Computed values

LAK run on Sn3Si (space group P3m1) finished: unit cell volume (4 atoms) = 131.8 Å³, volume per atom = 32.95 Å³